Calculated properties

When monoclinic InGa3N4 (Cm) is calculated with r2SCAN, the mean linear thermal expansion coefficient at 300 K is 3.692 10⁻⁶/K, the mean Grüneisen parameter at 300 K is 0.809, the heat capacity at constant pressure at 300 K is 145.52 J/(mol K) and the entropy at 298.15 K is 142.80 J/(mol K).